Computed values

r²SCAN+U shifted to the HSE06 gap run on Li2MgCoCl6 (R3) finished: energy at which direct absorption first reaches 1 per micrometre = 4.52 eV, calculated excess of the optical onset over the energy gap = 0.11 eV, energy at which direct absorption first reaches 10 per micrometre = 5.44 eV, direct absorption coefficient at 589 nm = 0.00 per μm, ideal solar cell efficiency η (thickness L = 0.5 μm, direct absorption) = 0.0 %
r²SCAN+rVV10 shifted to the HSE06 gap run on C2H7NO3S (P2_1/c) finished: energy at which direct absorption first reaches 1 per micrometre = 8.32 eV, calculated excess of the optical onset over the energy gap = 0.49 eV, energy at which direct absorption first reaches 10 per micrometre = 8.69 eV, direct absorption coefficient at 589 nm = 0.00 per μm, ideal solar cell efficiency η (thickness L = 0.5 μm, direct absorption) = 0.0 %
r²SCAN+rVV10 shifted to the HSE06 gap run on FeSn2(CN)6 (P-3) finished: energy at which direct absorption first reaches 1 per micrometre = 4.97 eV, calculated excess of the optical onset over the energy gap = 0.22 eV, energy at which direct absorption first reaches 10 per micrometre = 5.06 eV, direct absorption coefficient at 589 nm = 0.00 per μm, ideal solar cell efficiency η (thickness L = 0.5 μm, direct absorption) = 0.0 %
r²SCAN+rVV10 shifted to the HSE06 gap run on NaTlCl3 (R3) finished: energy at which direct absorption first reaches 1 per micrometre = 2.89 eV, calculated excess of the optical onset over the energy gap = 0.10 eV, energy at which direct absorption first reaches 10 per micrometre = 2.93 eV, direct absorption coefficient at 589 nm = 0.00 per μm, ideal solar cell efficiency η (thickness L = 0.5 μm, direct absorption) = 4.1 %
r²SCAN+rVV10 shifted to the HSE06 gap run on C4H9O3ReS (P212121) finished: energy at which direct absorption first reaches 1 per micrometre = 3.61 eV, calculated excess of the optical onset over the energy gap = 0.07 eV, energy at which direct absorption first reaches 10 per micrometre = 3.67 eV, direct absorption coefficient at 589 nm = 0.00 per μm, ideal solar cell efficiency η (thickness L = 0.5 μm, direct absorption) = 0.8 %
r²SCAN shifted to the HSE06 gap run on rutile (titania) finished: energy at which direct absorption first reaches 1 per micrometre = 3.89 eV, calculated excess of the optical onset over the energy gap = 0.50 eV, energy at which direct absorption first reaches 10 per micrometre = 4.17 eV, direct absorption coefficient at 589 nm = 0.00 per μm, ideal solar cell efficiency η (thickness L = 0.5 μm, direct absorption) = 0.3 %
r²SCAN shifted to the HSE06 gap run on K2NiF4-type calcium orthogermanate (I4/mmm) finished: energy at which direct absorption first reaches 1 per micrometre = 5.66 eV, calculated excess of the optical onset over the energy gap = 0.57 eV, energy at which direct absorption first reaches 10 per micrometre = 6.38 eV, direct absorption coefficient at 589 nm = 0.00 per μm, ideal solar cell efficiency η (thickness L = 0.5 μm, direct absorption) = 0.0 %
r²SCAN shifted to the HSE06 gap run on CaAl2SiO6 (C2) finished: energy at which direct absorption first reaches 1 per micrometre = 6.82 eV, calculated excess of the optical onset over the energy gap = 0.29 eV, energy at which direct absorption first reaches 10 per micrometre = 7.87 eV, direct absorption coefficient at 589 nm = 0.00 per μm, ideal solar cell efficiency η (thickness L = 0.5 μm, direct absorption) = 0.0 %
r²SCAN shifted to the HSE06 gap run on Ag2Zn3F8 (C2/m) finished: energy at which direct absorption first reaches 1 per micrometre = 4.48 eV, calculated excess of the optical onset over the energy gap = 0.88 eV, energy at which direct absorption first reaches 10 per micrometre = 6.51 eV, direct absorption coefficient at 589 nm = 0.00 per μm, ideal solar cell efficiency η (thickness L = 0.5 μm, direct absorption) = 0.1 %
r²SCAN shifted to the HSE06 gap run on Sr3Ga2(SeO3)6 (R-3c) finished: energy at which direct absorption first reaches 1 per micrometre = 5.50 eV, calculated excess of the optical onset over the energy gap = 0.14 eV, energy at which direct absorption first reaches 10 per micrometre = 5.77 eV, direct absorption coefficient at 589 nm = 0.00 per μm, ideal solar cell efficiency η (thickness L = 0.5 μm, direct absorption) = 0.0 %
r²SCAN shifted to the HSE06 gap run on BaDy2PdO5 (P4/mbm) (remark: 4f levels left out) finished: energy at which direct absorption first reaches 1 per micrometre = 4.09 eV, calculated excess of the optical onset over the energy gap = 0.20 eV, energy at which direct absorption first reaches 10 per micrometre = 4.35 eV, direct absorption coefficient at 589 nm = 0.00 per μm, ideal solar cell efficiency η (thickness L = 0.5 μm, direct absorption) = 0.0 %
r²SCAN shifted to the HSE06 gap run on bismuth fluoride (BiF3) (Cmcm) finished: energy at which direct absorption first reaches 1 per micrometre = 6.47 eV, calculated excess of the optical onset over the energy gap = 0.07 eV, energy at which direct absorption first reaches 10 per micrometre = 6.83 eV, direct absorption coefficient at 589 nm = 0.00 per μm, ideal solar cell efficiency η (thickness L = 0.5 μm, direct absorption) = 0.0 %
r²SCAN+rVV10 shifted to the HSE06 gap run on NaNpCl4 (Imma) finished: energy at which direct absorption first reaches 1 per micrometre = 4.39 eV, calculated excess of the optical onset over the energy gap = 0.65 eV, energy at which direct absorption first reaches 10 per micrometre = 4.60 eV, direct absorption coefficient at 589 nm = 0.00 per μm, ideal solar cell efficiency η (thickness L = 0.5 μm, direct absorption) = 0.1 %
r²SCAN+U shifted to the HSE06 gap run on Li4MnCr3O8 (C2/m) finished: energy at which direct absorption first reaches 1 per micrometre = 3.02 eV, calculated excess of the optical onset over the energy gap = 0.02 eV, energy at which direct absorption first reaches 10 per micrometre = 5.20 eV, direct absorption coefficient at 589 nm = 0.00 per μm, ideal solar cell efficiency η (thickness L = 0.5 μm, direct absorption) = 3.5 %
r²SCAN shifted to the HSE06 gap run on Rb3Np(PO4)2 (C2/m) finished: energy at which direct absorption first reaches 1 per micrometre = 3.40 eV, calculated excess of the optical onset over the energy gap = 0.13 eV, energy at which direct absorption first reaches 10 per micrometre = 4.79 eV, direct absorption coefficient at 589 nm = 0.00 per μm, ideal solar cell efficiency η (thickness L = 0.5 μm, direct absorption) = 0.7 %
r²SCAN+rVV10 shifted to the HSE06 gap run on monoammine yttrium borohydride (Y(NH3)(BH4)3) (Cmc2_1) finished: energy at which direct absorption first reaches 1 per micrometre = 6.21 eV, calculated excess of the optical onset over the energy gap = 0.27 eV, energy at which direct absorption first reaches 10 per micrometre = 6.73 eV, direct absorption coefficient at 589 nm = 0.00 per μm, ideal solar cell efficiency η (thickness L = 0.5 μm, direct absorption) = 0.0 %
r²SCAN shifted to the HSE06 gap run on urusovite (CuAlO(AsO4)) finished: energy at which direct absorption first reaches 1 per micrometre = 4.50 eV, calculated excess of the optical onset over the energy gap = 0.07 eV, energy at which direct absorption first reaches 10 per micrometre = 4.59 eV, direct absorption coefficient at 589 nm = 0.00 per μm, ideal solar cell efficiency η (thickness L = 0.5 μm, direct absorption) = 0.0 %
r²SCAN+rVV10 shifted to the HSE06 gap run on C6H6ClNO2 (P2_1/m) finished: energy at which direct absorption first reaches 1 per micrometre = 3.77 eV, calculated excess of the optical onset over the energy gap = 0.08 eV, energy at which direct absorption first reaches 10 per micrometre = 5.10 eV, direct absorption coefficient at 589 nm = 0.00 per μm, ideal solar cell efficiency η (thickness L = 0.5 μm, direct absorption) = 0.3 %
r²SCAN+rVV10 shifted to the HSE06 gap run on C9H11CdClN6O (P-1) finished: energy at which direct absorption first reaches 1 per micrometre = 4.52 eV, calculated excess of the optical onset over the energy gap = 0.02 eV, energy at which direct absorption first reaches 10 per micrometre = 4.67 eV, direct absorption coefficient at 589 nm = 0.00 per μm, ideal solar cell efficiency η (thickness L = 0.5 μm, direct absorption) = 0.0 %
r²SCAN+U shifted to the HSE06 gap run on 4H-barium manganite (P6_3/mmc) finished: energy at which direct absorption first reaches 1 per micrometre = 3.57 eV, calculated excess of the optical onset over the energy gap = 0.19 eV, energy at which direct absorption first reaches 10 per micrometre = 3.68 eV, direct absorption coefficient at 589 nm = 0.00 per μm, ideal solar cell efficiency η (thickness L = 0.5 μm, direct absorption) = 1.0 %
r²SCAN+U shifted to the HSE06 gap run on LaCeAl2O6 (R32) finished: energy at which direct absorption first reaches 1 per micrometre = 4.48 eV, calculated excess of the optical onset over the energy gap = 0.89 eV, energy at which direct absorption first reaches 10 per micrometre = 6.56 eV, direct absorption coefficient at 589 nm = 0.00 per μm, ideal solar cell efficiency η (thickness L = 0.5 μm, direct absorption) = 0.3 %
r²SCAN shifted to the HSE06 gap run on Berthollet's salt (KClO3) (Pnma) finished: energy at which direct absorption first reaches 1 per micrometre = 7.34 eV, calculated excess of the optical onset over the energy gap = 0.01 eV, energy at which direct absorption first reaches 10 per micrometre = 7.37 eV, direct absorption coefficient at 589 nm = 0.00 per μm, ideal solar cell efficiency η (thickness L = 0.5 μm, direct absorption) = 0.0 %
r²SCAN+U shifted to the HSE06 gap run on SrCaCoF7 (Pnma) finished: energy at which direct absorption first reaches 1 per micrometre = 4.49 eV, calculated excess of the optical onset over the energy gap = 0.15 eV, energy at which direct absorption first reaches 10 per micrometre = 5.19 eV, direct absorption coefficient at 589 nm = 0.00 per μm, ideal solar cell efficiency η (thickness L = 0.5 μm, direct absorption) = 0.0 %
r²SCAN shifted to the HSE06 gap run on NaGdRe4O16·4H2O (P-4n2) finished: energy at which direct absorption first reaches 1 per micrometre = 5.81 eV, calculated excess of the optical onset over the energy gap = 0.05 eV, energy at which direct absorption first reaches 10 per micrometre = 5.81 eV, direct absorption coefficient at 589 nm = 0.00 per μm, ideal solar cell efficiency η (thickness L = 0.5 μm, direct absorption) = 0.0 %
r²SCAN+rVV10 shifted to the HSE06 gap run on C13H15N5O2S (P-1) finished: energy at which direct absorption first reaches 1 per micrometre = 3.89 eV, calculated excess of the optical onset over the energy gap = 0.00 eV, energy at which direct absorption first reaches 10 per micrometre = 4.17 eV, direct absorption coefficient at 589 nm = 0.00 per μm, ideal solar cell efficiency η (thickness L = 0.5 μm, direct absorption) = 0.1 %
r²SCAN+rVV10 shifted to the HSE06 gap run on Cs2Ac2NpS6 (C2/m) finished: energy at which direct absorption first reaches 1 per micrometre = 2.89 eV, calculated excess of the optical onset over the energy gap = 0.07 eV, energy at which direct absorption first reaches 10 per micrometre = 3.99 eV, direct absorption coefficient at 589 nm = 0.00 per μm, ideal solar cell efficiency η (thickness L = 0.5 μm, direct absorption) = 3.8 %
r²SCAN+rVV10 shifted to the HSE06 gap run on Hg3GeTe2F6 (P-3m1) finished: energy at which direct absorption first reaches 1 per micrometre = 3.66 eV, calculated excess of the optical onset over the energy gap = 0.32 eV, energy at which direct absorption first reaches 10 per micrometre = 3.69 eV, direct absorption coefficient at 589 nm = 0.00 per μm, ideal solar cell efficiency η (thickness L = 0.5 μm, direct absorption) = 0.6 %
r²SCAN+rVV10 shifted to the HSE06 gap run on CsRbLiI3 (Cmcm) finished: energy at which direct absorption first reaches 1 per micrometre = 5.05 eV, calculated excess of the optical onset over the energy gap = 0.28 eV, energy at which direct absorption first reaches 10 per micrometre = 5.77 eV, direct absorption coefficient at 589 nm = 0.00 per μm, ideal solar cell efficiency η (thickness L = 0.5 μm, direct absorption) = 0.0 %
r²SCAN+U shifted to the HSE06 gap run on CaMg30MnO32 (P4/mmm) finished: energy at which direct absorption first reaches 1 per micrometre = 6.31 eV, calculated excess of the optical onset over the energy gap = 2.53 eV, energy at which direct absorption first reaches 10 per micrometre = 6.82 eV, direct absorption coefficient at 589 nm = 0.00 per μm, ideal solar cell efficiency η (thickness L = 0.5 μm, direct absorption) = 0.0 %
r²SCAN shifted to the HSE06 gap run on Li2PrIrH8 (P-3m1) (remark: 4f levels left out) finished: energy at which direct absorption first reaches 1 per micrometre = 2.91 eV, calculated excess of the optical onset over the energy gap = 0.34 eV, energy at which direct absorption first reaches 10 per micrometre = 2.91 eV, direct absorption coefficient at 589 nm = 0.00 per μm, ideal solar cell efficiency η (thickness L = 0.5 μm, direct absorption) = 4.9 %